At the DFT (r2SCAN) level, Ti3Cr3Si2 in R32 shows a volume of the conventional unit cell (hexagonal axes) of 316.9 Å³ and a number of atoms in the cell of 24.
According to PET-OMat-S+D3(BJ) (machine-learned potential), ZrSnS₂Se₂ in P3m1 has a unit-cell volume (6 atoms) of 142.6 Å³.
According to PBE+D3(BJ), BiSbSeTe₂ in Cm has a unit cell volume of 611.0 Å³, a number of formula units Z of 4 and a volume per atom of 30.55 Å³.
At the DFT (r2SCAN) level, mullite-type Bi₂Ga₄O₉ shows a unit cell volume (30 atoms) of 390.9 Å³ and a volume per atom of 13.03 Å³.